Computed values

- K₂NaRhF₆ (space group Fm3̄m): r²SCAN elastic constant (C11) 115 GPa, elastic constant (C12) 20.6 GPa, elastic constant (C44) 19.2 GPa